First-principles data

r²SCAN run on rhombohedral CoBiSe2 (#166) finished: elastic constant (C11) = 135 GPa, elastic constant (C12) = 55.4 GPa, elastic constant (C13) = 33.6 GPa, elastic constant (C33) = 183 GPa, elastic constant (C44) = 8.7 GPa, elastic constant (C14) = 2.0 GPa
r²SCAN run on hexagonal Cd3FeY10 (#194) finished: elastic constant (C11) = 80.7 GPa, elastic constant (C12) = 33.4 GPa, elastic constant (C13) = 33.2 GPa, elastic constant (C33) = 93.3 GPa, elastic constant (C44) = 27.8 GPa
r²SCAN run on Sc5ZrRu6 (Immm) finished: elastic constant (C11) = 242 GPa, elastic constant (C12) = 92.7 GPa, elastic constant (C13) = 141 GPa, elastic constant (C22) = 288 GPa, elastic constant (C23) = 93.7 GPa, elastic constant (C33) = 242 GPa
r2SCAN+U run on monoclinic manganese selenite (#14) finished: elastic constant (C11) = 85.5 GPa, elastic constant (C12) = 20.2 GPa, elastic constant (C13) = 36.5 GPa, elastic constant (C22) = 33.3 GPa, elastic constant (C23) = 29.5 GPa, elastic constant (C33) = 103 GPa
r²SCAN run on monoclinic Cu3CaP2 (#12) finished: elastic constant (C44) = 48.2 GPa, elastic constant (C55) = 60.4 GPa, elastic constant (C66) = 45.7 GPa, elastic constant (C15) = -21.7 GPa, elastic constant (C25) = 2.2 GPa, elastic constant (C35) = 0.3 GPa
r²SCAN run on monoclinic Ga2AgBa2 (#12) finished: elastic constant (C44) = 14.9 GPa, elastic constant (C55) = 12.9 GPa, elastic constant (C66) = 14.3 GPa, elastic constant (C15) = -7.2 GPa, elastic constant (C25) = -0.9 GPa, elastic constant (C35) = 1.2 GPa
r²SCAN run on monoclinic ScMgCa2Se4 (#10) finished: elastic constant (C44) = 48.2 GPa, elastic constant (C55) = 46.9 GPa, elastic constant (C66) = 41.5 GPa, elastic constant (C15) = -8.6 GPa, elastic constant (C25) = 10.0 GPa, elastic constant (C35) = 1.4 GPa
r2SCAN+U run on monoclinic ferrous carbonate (#15) finished: elastic constant (C46) = 45.1 GPa
r²SCAN run on orthorhombic Zn5CuZr6 (#71) finished: elastic constant (C11) = 186 GPa, elastic constant (C12) = 100 GPa, elastic constant (C13) = 58.2 GPa, elastic constant (C22) = 144 GPa, elastic constant (C23) = 99.9 GPa, elastic constant (C33) = 188 GPa
r2SCAN+rVV10 run on tetragonal IrRhBa2Ge2 (#115) finished: elastic constant (C11) = 112 GPa, elastic constant (C12) = 32.1 GPa, elastic constant (C13) = 14.8 GPa, elastic constant (C33) = 27.1 GPa, elastic constant (C44) = 9.6 GPa, elastic constant (C66) = 57.6 GPa
r²SCAN run on Ga5Al2 (C2/c) finished: elastic constant (C11) = 75.3 GPa, elastic constant (C12) = 47.7 GPa, elastic constant (C13) = 65.9 GPa, elastic constant (C22) = 116 GPa, elastic constant (C23) = 51.3 GPa, elastic constant (C33) = 65.8 GPa
r²SCAN run on Ca2Hf3S8 (C2/m) finished: elastic constant (C46) = 2.7 GPa
r²SCAN run on SrLa2ZrO6 (R3) finished: elastic constant (C15) = 9.4 GPa
r²SCAN run on cubic Cu4PtY (#216) finished: elastic constant (C11) = 212 GPa, elastic constant (C12) = 111 GPa, elastic constant (C44) = 49.0 GPa
r²SCAN run on rhombohedral rubidium chlorate (#160) finished: elastic constant (C11) = 41.6 GPa, elastic constant (C12) = 13.7 GPa, elastic constant (C13) = 14.8 GPa, elastic constant (C33) = 22.0 GPa, elastic constant (C44) = 13.2 GPa, elastic constant (C14) = -1.0 GPa
r²SCAN run on cubic GaCu6Y12 (#204) finished: elastic constant (C11) = 93.0 GPa, elastic constant (C12) = 41.1 GPa, elastic constant (C44) = 31.2 GPa
r2SCAN+U run on monoclinic MnV3P4O16 (#6) finished: elastic constant (C11) = 129 GPa, elastic constant (C12) = 15.5 GPa, elastic constant (C13) = 54.2 GPa, elastic constant (C22) = 153 GPa, elastic constant (C23) = 6.5 GPa, elastic constant (C33) = 152 GPa
r²SCAN run on monoclinic Al2Ag2SeS3 (#5) finished: elastic constant (C44) = 25.7 GPa, elastic constant (C55) = 16.5 GPa, elastic constant (C66) = 25.7 GPa, elastic constant (C15) = -8.8 GPa, elastic constant (C25) = 0.0 GPa, elastic constant (C35) = 2.8 GPa
r2SCAN+rVV10 run on monoclinic NbFe2Te3 (#11) finished: elastic constant (C44) = 34.4 GPa, elastic constant (C55) = 21.6 GPa, elastic constant (C66) = 16.0 GPa, elastic constant (C15) = 4.2 GPa, elastic constant (C25) = 4.5 GPa, elastic constant (C35) = 22.4 GPa
r²SCAN run on rhombohedral Pd6Sr2BAs (#166) finished: elastic constant (C11) = 144 GPa, elastic constant (C12) = 73.2 GPa, elastic constant (C13) = 92.3 GPa, elastic constant (C33) = 144 GPa, elastic constant (C44) = 41.0 GPa, elastic constant (C14) = -13.0 GPa
r²SCAN run on tau7-Al3Fe2Si3 finished: elastic constant (C44) = 82.3 GPa, elastic constant (C55) = 137 GPa, elastic constant (C66) = 88.5 GPa, elastic constant (C15) = -16.8 GPa, elastic constant (C25) = -8.3 GPa, elastic constant (C35) = -22.4 GPa
r2SCAN+rVV10 run on monoclinic Ti2Te3S (#6) finished: elastic constant (C11) = 87.6 GPa, elastic constant (C12) = 23.5 GPa, elastic constant (C13) = 12.1 GPa, elastic constant (C22) = 89.1 GPa, elastic constant (C23) = 12.7 GPa, elastic constant (C33) = 29.1 GPa
r²SCAN run on monoclinic strontium zinc tungstate (#14) finished: elastic constant (C11) = 245 GPa, elastic constant (C12) = 93.2 GPa, elastic constant (C13) = 131 GPa, elastic constant (C22) = 235 GPa, elastic constant (C23) = 109 GPa, elastic constant (C33) = 211 GPa
r²SCAN run on orthorhombic Nb2Hf3B6 (#65) finished: elastic constant (C44) = 215 GPa, elastic constant (C55) = 245 GPa, elastic constant (C66) = 207 GPa
r2SCAN+rVV10 run on tetragonal InCs4Br5 (#79) finished: elastic constant (C11) = 25.8 GPa, elastic constant (C12) = 4.4 GPa, elastic constant (C13) = 4.0 GPa, elastic constant (C33) = 34.2 GPa, elastic constant (C44) = 1.9 GPa, elastic constant (C66) = 6.8 GPa
r²SCAN run on monoclinic SnPt2Sb3 (#6) finished: elastic constant (C46) = -2.3 GPa
r²SCAN run on rhombohedral Pd3Se8 (#148) finished: elastic constant (C11) = 78.7 GPa, elastic constant (C12) = 58.2 GPa, elastic constant (C13) = 47.9 GPa, elastic constant (C33) = 90.8 GPa, elastic constant (C44) = 19.9 GPa, elastic constant (C14) = -9.1 GPa
r²SCAN run on Cu3Co3S8 (R-3m) finished: elastic constant (C11) = 177 GPa, elastic constant (C12) = 81.9 GPa, elastic constant (C13) = 85.7 GPa, elastic constant (C33) = 171 GPa, elastic constant (C44) = 39.7 GPa, elastic constant (C14) = -0.8 GPa
r²SCAN run on tetragonal Ag4Mg3 (#139) finished: elastic constant (C11) = 87.1 GPa, elastic constant (C12) = 68.5 GPa, elastic constant (C13) = 67.7 GPa, elastic constant (C33) = 87.3 GPa, elastic constant (C44) = 53.5 GPa, elastic constant (C66) = 56.5 GPa
r2SCAN+U run on monoclinic Ni2La2O5 (#15) finished: elastic constant (C44) = 10.5 GPa, elastic constant (C55) = 36.2 GPa, elastic constant (C66) = 68.3 GPa, elastic constant (C15) = -4.7 GPa, elastic constant (C25) = 15.1 GPa, elastic constant (C35) = 18.7 GPa
r²SCAN run on tetragonal Rh5Y4Ca (#123) finished: elastic constant (C11) = 156 GPa, elastic constant (C12) = 83.1 GPa, elastic constant (C13) = 74.8 GPa, elastic constant (C33) = 153 GPa, elastic constant (C44) = 36.5 GPa, elastic constant (C66) = 38.5 GPa
r²SCAN run on SrCaPd2Zn (Imm2) finished: elastic constant (C11) = 109 GPa, elastic constant (C12) = 58.1 GPa, elastic constant (C13) = 38.5 GPa, elastic constant (C22) = 107 GPa, elastic constant (C23) = 32.7 GPa, elastic constant (C33) = 89.1 GPa